Computed values

According to DFT-r2SCAN, rock-salt BaTe has a total magnetic moment per atom of 0.00 μB per atom.